CsSH (I4/m), (211) surface, ending in H over Cs2S2, from the bulk band edges by r2SCAN+rVV10 → surface electron affinity 0.8 eV